First-principles data

According to DFT (r2SCAN), EuTh$_2$B$_6$C$_3$ (R$\bar{3}$m, #166) has a density of 7.99 g/cm³, an energy above competing phases of 33 meV/atom, a cohesive energy of 6.69 eV/atom and a states at Fermi level of 0.35 per eV per atom.